DFT results

compound & space group & method & result \\
\hline
PdIr$_3$La$_6$ & Amm2 & DFT (r2SCAN) & unit cell volume (Z = 2) 527.4 Å³; volume per atom 26.37 Å³ \\
ZrSc$_3$N$_4$ & Cmmm & DFT (PBEsol) & unit cell volume (Z = 2) 180.5 Å³; volume per atom 11.28 Å³ \\
B2 ZnAu & Pm$\bar{3}$m & DFT (r2SCAN) & unit cell volume 31.21 Å³; number of formula units Z 1 \\
cubic HfPbO$_3$ & Pm$\bar{3}$m & revTPSS & unit cell volume (Z = 1) 69.86 Å³ \\
Hf$_2$SeS$_3$ & R$\bar{3}$m & r2SCAN+rVV10 & unit cell volume (hexagonal axes) 852.8 Å³; number of formula units Z 6 \\
ReCu$_2$O$_5$ & C2/m & hybrid DFT (HSE06) & unit cell volume (Z = 4) 470.7 Å³ \\
ordered PbZr$_{0.25}$Ti$_{0.75}$O$_3$ & I4mm & DFT (r2SCAN) & unit cell volume (40 atoms) 536.8 Å³ \\
low-temperature tetragonal NiPr$_2$O$_4$ & - & r2SCAN+U & unit cell volume (28 atoms) 374.9 Å³ \\
natisite-type TiLi$_2$GeO$_5$ & - & MACE-MPA-0 (machine-learned potential) & unit cell volume 203.2 Å³; number of formula units Z 2 \\
(CH$_4$O)(Cl$_2$) & P2$_1$ & DFT (r2SCAN) & unit cell volume (16 atoms) 250.9 Å³; volume per atom 15.68 Å³ \\
MoSc$_2$C$_2$ & C2/c & DFT (PBEsol) & unit cell volume 273.7 Å³; number of formula units Z 4; volume per atom 13.69 Å³ \\
CdHgS2 & C2 & DFT (r2SCAN) & unit cell volume (24 atoms) 547.5 Å³ \\
W3MoS5Se3 & P3m1 & r2SCAN+D3(BJ) & unit cell volume 226.5 Å³; number of formula units Z 1 \\
ordered Hf$_{0.5}$Ti$_{0.5}$O$_2$ & P2/c & DFT (r2SCAN) & unit cell volume (12 atoms) 151.7 Å³ \\
Mo$_3$Si$_4$ & I4/mmm & DFT (PBEsol) & unit cell volume 189.8 Å³; number of formula units Z 2; volume per atom 13.56 Å³ \\
Y$_2$LaCaSb$_4$ & P2/m & r2SCAN+rVV10 & unit cell volume 252.4 Å³; number of atoms in the cell 8 \\